DFT results

Q: What does r2SCAN meta-GGA give for SrScPt (space group P4/nmm)?
A: The plasma energy is 2.86 eV, the rms band velocity at the Fermi level is 2.99 ×10⁵ m/s, the ρ0λ product is 20.0 ×10⁻¹⁶ Ω m², the lowest plasma frequency ωp is 1.71 eV, the largest principal value of ωp is 3.28 eV and the figure of merit ρλ along the optimal transport axis is 15.4 ×10⁻¹⁶ Ω m².